Within r²SCAN+rVV10, Al2B5N4P3 (space group R3m, No. 160) is found to have a unit cell volume (hexagonal axes) of 407.8 Å³, a number of formula units Z of 3 and a volume per atom of 9.709 Å³. Within r2SCAN meta-GGA, orthorhombic Nd2O5Ti is found to have a volume of the conventional unit cell of 474.6 Å³, a number of formula units Z of 4 and a volume per atom of 14.83 Å³. Ag4S3Sr2Te (space group Amm2, No. 38) was studied in DFT (PBEsol) (remark: doubtful: it relaxed to a cell whose proportions differ from the given one's by over 8%), where its conventional cell volume equals 441.3 Å³, its number of atoms in the cell equals 20 and its volume per atom equals 22.07 Å³. AsP3 (space group R3) was studied in r2SCAN meta-GGA, where its unit cell volume (hexagonal axes, 12 atoms) equals 246.8 Å³.